Calculations on C$_{10}$H$_{12}$IN$_{5}$O$_{3}$ [P2$_{1}$] with r2SCAN+rVV10 yield an electron density of states mass of 16 m_e, an effective density of conduction states at 300 K of 1.5e+21 per cm³, a distance to the next conduction band of 0.00 eV, a hole mass of 5.5 m_e, a hole density of states mass of 6.1 m_e and an effective density of valence states at 300 K of 3.8e+20 per cm³.
Calculations on NaMg4(AsO4)3 [I-42d] with r²SCAN yield an electron density of states mass of 0.43 m_e, an effective density of conduction states at 300 K of 7.2e+18 per cm³, a distance to the next conduction band of 1.24 eV, a hole mass of 11 m_e, a hole density of states mass of 22 m_e and an effective density of valence states at 300 K of 2.7e+21 per cm³.
Calculations on K$_{3}$Mo$_{4}$O$_{13}$F·3H$_{2}$O [P$\bar{1}$] with r²SCAN yield an electron density of states mass of 18 m_e, an effective density of conduction states at 300 K of 1.9e+21 per cm³, a distance to the next conduction band of 0.03 eV, a hole mass of 46 m_e, a hole density of states mass of 16 m_e and an effective density of valence states at 300 K of 1.7e+21 per cm³.
With r²SCAN, we obtain for Li$_{2}$CeTmSe$_{4}$ [P2/m] an electron density of states mass of 0.53 m_e, an effective density of conduction states at 300 K of 9.8e+18 per cm³, a distance to the next conduction band of its spin of 0.08 eV, a distance to the conduction bottom of the other spin of 0.11 eV, a hole mass of 47 m_e and a hole density of states mass of 14 m_e.
With r²SCAN, we obtain for Cs$_{3}$U$_{2}$O$_{6}$(PO$_{4}$) [C2/c] an electron density of states mass of 24 m_e, an effective density of conduction states at 300 K of 2.9e+21 per cm³, a distance to the next conduction band of 0.00 eV, a hole mass of 25 m_e, a hole density of states mass of 15 m_e and an effective density of valence states at 300 K of 1.4e+21 per cm³.
With r2SCAN+rVV10, we obtain for Sb$_{2}$TeI [R$\bar{3}$m] an electron density of states mass of 0.19 m_e, an effective density of conduction states at 300 K of 2.1e+18 per cm³, a distance to the next conduction band of 0.26 eV, a hole mass of 0.56 m_e, a hole density of states mass of 1.0 m_e and an effective density of valence states at 300 K of 2.5e+19 per cm³.
With r²SCAN, we obtain for SrBePaN3 [P21/m] an electron density of states mass of 3.3 m_e, an effective density of conduction states at 300 K of 1.5e+20 per cm³, a distance to the next conduction band of 0.10 eV, a hole mass of 1.5 m_e, a hole density of states mass of 3.4 m_e and an effective density of valence states at 300 K of 1.6e+20 per cm³.
Calculations on CsLiCoBr4 [P21/m] with r2SCAN+U+rVV10 yield an electron density of states mass of 13 m_e, an effective density of conduction states at 300 K of 1.2e+21 per cm³, a distance to the next conduction band of its spin of 0.02 eV, a hole mass of 1.8 m_e, a hole density of states mass of 4.9 m_e and an effective density of valence states at 300 K of 2.7e+20 per cm³.
With r²SCAN, we obtain for CuTh$_{2}$(PO$_{4}$)$_{3}$ [C2/c] an electron density of states mass of 3.5 m_e, an effective density of conduction states at 300 K of 1.7e+20 per cm³, a distance to the next conduction band of 0.01 eV, a hole mass of 4.8 m_e, a hole density of states mass of 7.1 m_e and an effective density of valence states at 300 K of 4.7e+20 per cm³.
With r2SCAN+rVV10, we obtain for SrSe$_{3}$ [P$\bar{4}$2$_{1}$m] an electron density of states mass of 1.0 m_e, an effective density of conduction states at 300 K of 2.6e+19 per cm³, a distance to the next conduction band of 0.20 eV, a hole mass of 1.9 m_e, a hole density of states mass of 8.0 m_e and an effective density of valence states at 300 K of 5.7e+20 per cm³.
With r²SCAN, we obtain for NdAlH6 [R-3m] an electron density of states mass of 0.38 m_e, an effective density of conduction states at 300 K of 5.9e+18 per cm³, a distance to the next conduction band of 1.31 eV, a hole mass of 0.84 m_e, a hole density of states mass of 2.5 m_e and an effective density of valence states at 300 K of 9.7e+19 per cm³.
Calculations on C13H18N2O3Sn [P-1] with r2SCAN+rVV10 yield an electron density of states mass of 6.6 m_e, an effective density of conduction states at 300 K of 4.3e+20 per cm³, a distance to the next conduction band of 0.07 eV, a hole mass of 6.2 m_e, a hole density of states mass of 6.8 m_e and an effective density of valence states at 300 K of 4.5e+20 per cm³.
With r2SCAN+rVV10, we obtain for SrTe2 [I4/mcm] an electron density of states mass of 2.1 m_e, an effective density of conduction states at 300 K of 7.4e+19 per cm³, a distance to the next conduction band of 0.52 eV, a hole mass of 0.37 m_e, a hole density of states mass of 0.47 m_e and an effective density of valence states at 300 K of 8.1e+18 per cm³.
With r2SCAN+rVV10, we obtain for CsLiLaCl$_{5}$ [C2/c] an electron density of states mass of 42 m_e, an effective density of conduction states at 300 K of 6.9e+21 per cm³, a distance to the next conduction band of 0.00 eV, a hole mass of 12 m_e, a hole density of states mass of 17 m_e and an effective density of valence states at 300 K of 1.7e+21 per cm³.
With r2SCAN+rVV10, we obtain for Cs$_{2}$PuI$_{2}$Cl$_{4}$ [I4/mmm] an electron density of states mass of 7.2 m_e, an effective density of conduction states at 300 K of 4.9e+20 per cm³, a distance to the next conduction band of its spin of 0.11 eV, a hole density of states mass of 24 m_e, an effective density of valence states at 300 K of 2.9e+21 per cm³ and a distance to the next valence band of its spin of 0.39 eV.
With r²SCAN, we obtain for BaSr<sub>3</sub>Pu<sub>2</sub>N<sub>6</sub> [#12] an electron density of states mass of 8.9 m_e, an effective density of conduction states at 300 K of 6.6e+20 per cm³, a distance to the next conduction band of its spin of 0.00 eV, a hole mass of 4.1 m_e, a hole density of states mass of 3.4 m_e and an effective density of valence states at 300 K of 1.6e+20 per cm³.
With r2SCAN+rVV10, we obtain for NaPuGe$_{2}$Br$_{8}$ [P2/m] an electron density of states mass of 11 m_e, an effective density of conduction states at 300 K of 9.2e+20 per cm³, a distance to the next conduction band of its spin of 0.02 eV, a distance to the conduction bottom of the other spin of 1.29 eV, a hole density of states mass of 18 m_e and an effective density of valence states at 300 K of 1.9e+21 per cm³.
With r2SCAN+U+rVV10, we obtain for Tl2ZnMnBr6 [I4] an electron density of states mass of 0.45 m_e, an effective density of conduction states at 300 K of 7.6e+18 per cm³, a distance to the next conduction band of its spin of 0.61 eV, a hole mass of 2.4 m_e, a hole density of states mass of 2.7 m_e and an effective density of valence states at 300 K of 1.1e+20 per cm³.
Calculations on MgH$_{4}$C$_{4}$O$_{6}$ [I222] with r²SCAN yield an electron density of states mass of 5.1 m_e, an effective density of conduction states at 300 K of 2.9e+20 per cm³, a distance to the next conduction band of 0.12 eV, a hole mass of 4.0 m_e, a hole density of states mass of 3.5 m_e and an effective density of valence states at 300 K of 1.7e+20 per cm³.
Calculations on Sr$_{2}$MnHfO$_{6}$ [Fm$\bar{3}$m] with r2SCAN+U yield an electron density of states mass of 2.8 m_e, an effective density of conduction states at 300 K of 1.2e+20 per cm³, a distance to the next conduction band of its spin of 0.00 eV, a hole mass of 1.9 m_e, a hole density of states mass of 4.0 m_e and an effective density of valence states at 300 K of 2e+20 per cm³.
With r²SCAN, we obtain for Rb$_{2}$KWO$_{3}$F$_{3}$ [Fmm2] an electron density of states mass of 5.3 m_e, an effective density of conduction states at 300 K of 3e+20 per cm³, a distance to the next conduction band of 0.55 eV, a hole mass of 6.0 m_e, a hole density of states mass of 7.4 m_e and an effective density of valence states at 300 K of 5e+20 per cm³.
With r2SCAN+rVV10, we obtain for C$_{13}$H$_{10}$Cl$_{5}$NO [P$\bar{1}$] an electron density of states mass of 4.9 m_e, an effective density of conduction states at 300 K of 2.7e+20 per cm³, a distance to the next conduction band of 0.06 eV, a hole mass of 22 m_e, a hole density of states mass of 11 m_e and an effective density of valence states at 300 K of 8.7e+20 per cm³.
With r2SCAN+U, we obtain for CaMgMnCl$_{6}$ [P4$_{2}$nm] an electron density of states mass of 7.7 m_e, an effective density of conduction states at 300 K of 5.4e+20 per cm³, a distance to the next conduction band of its spin of 0.00 eV, a hole density of states mass of 20 m_e, an effective density of valence states at 300 K of 2.3e+21 per cm³ and a distance to the next valence band of its spin of 0.00 eV.
With r²SCAN, we obtain for CuPt-ordered InGaP2 [R3m] an electron density of states mass of 0.12 m_e, an effective density of conduction states at 300 K of 1e+18 per cm³, a distance to the next conduction band of 0.99 eV, a hole mass of 0.40 m_e, a hole density of states mass of 1.0 m_e and an effective density of valence states at 300 K of 2.6e+19 per cm³.